Computed values

Zr2TiPd4Sb4 (I-42m), electrons by r²SCAN with spin–orbit coupling (remark: The undoped crystal's own electrons and holes change the coefficient by 10 μV/K or more up to 10¹⁸ per cm³ at 600 K and up to 10¹⁹ at 900 K, and the second set's often at heavier doping and lower temperature too. Those values hang on the gap, and on giving electrons and holes the same relaxation time. HSE06 gives these bands a gap of 0.79 eV) → peak τ-scaled power factor σS²/τ at 300 K 16 ×10¹⁰ W/(m K² s), peak τ-scaled power factor σS²/τ at 600 K 42 ×10¹⁰ W/(m K² s), peak τ-scaled power factor σS²/τ at 900 K 62 ×10¹⁰ W/(m K² s)
HfNb2 (Fd-3m) by r2SCAN meta-GGA → mean atomic volume 20 Å3/atom
TiAu2 (I4/mmm) by DFT-LDA → formation energy from the elements -0.5 eV/atom
SrHg (111) on top of Zr (0001) by r²SCAN+rVV10 → interfacial work of separation 1.99 J/m^2, shortest interfacial contact distance 2.99 Å, ΔΦ (SrHg relative to Zr) -1.35 eV
Rb3HgPd2F9 (P-3m1) by r2SCAN meta-GGA → mean atomic volume 17 Å3/atom
Bi2MgS4 (C2/m), hole-type charge carriers by HSE06 with spin–orbit coupling → S at carrier concentration 1e+18 cm⁻³ and T = 300 K 584 uV/K, S at carrier concentration 1e+19 cm⁻³ and T = 300 K 387 uV/K, S at carrier concentration 1e+20 cm⁻³ and T = 300 K 202 uV/K, S at carrier concentration 1e+21 cm⁻³ and T = 300 K 47 uV/K
CaMgPd4Sn2 (R-3m) by r2SCAN meta-GGA → formation energy from the elements -0.7 eV/atom
Sr2HfMoO6 (P21/c) by r²SCAN+U → Mo-projected spin moment magnitude from a calculation with spin-orbit coupling 1.08 μB
TaZrC (P3m1), on the lattice of HfZrC by HSE06 hybrid DFT → min. optical phonon freq. at Γ (imag. as negative) 127.0 1/cm
C14H15ClO2 (P21) by r²SCAN+rVV10 → mean atomic volume 9 Å3/atom
KNiU2S4 (Cmcm) by r2SCAN meta-GGA → local magnetic moment on Ni -0.31 μB, local magnetic moment on U 2.25 μB
In0.5Al0.4375Ga0.0625As/In0.6875Al0.3125P on InP(001) by HSE06 with spin–orbit coupling → ΔEc (In0.6875Al0.3125P relative to In0.5Al0.4375Ga0.0625As) 0.280 eV, ΔEv (In0.5Al0.4375Ga0.0625As relative to In0.6875Al0.3125P) 0.251 eV, calculated energy gap of In0.5Al0.4375Ga0.0625As 1.30 eV, calculated energy gap of In0.6875Al0.3125P 1.83 eV
LaAgP2Se6 (P-31c) by r²SCAN+rVV10 (remark: has imaginary modes) → softest phonon mode frequency (negative if unstable) -29 1/cm, maximum phonon wavenumber 461 1/cm
Ba2Fe2OS2F2 (I4/mmm), neutral S vacancy (V_S), 36-atom cell by PBEsol+DMFT → maximum dynamically screened moment of a d shell in the paramagnetic state 3.816 μB, highest instantaneous on-site magnetic moment of the d electrons 3.844 μB
BiAuCl6 (P-1), (101) surface plane, top layer Cl, then Cl and 4 Cl by r²SCAN+rVV10 → shift of the outer Cl atoms toward the vacuum, relative to the slab midplane 0.07 Å
Zr5Ga2Sb (I4/mcm) by r2SCAN meta-GGA → Fermi-level DOS projected onto Zr 4d orbitals (per eV per Zr atom) 1.31, Fermi-level DOS projected onto Ga 4s orbitals (per eV per Ga atom) 0.019, Fermi-level DOS projected onto Ga 4p orbitals (per eV per Ga atom) 0.25, Fermi-level DOS projected onto Sb 5s orbitals (per eV per Sb atom) 0.011, Fermi-level DOS projected onto Sb 5p orbitals (per eV per Sb atom) 0.066